Computed values

Within r2SCAN, the (1 1 0) surface of TiNbRe₂ [Fm3̄m, cubic] (remark: on (110), N next to Re and Ti, H to Nb and Ti) is found to have a r2SCAN NH₃* dissociation barrier of 0.45 eV and a r²SCAN transition state energy for dissociative chemisorption of NH₃ of -0.557 eV.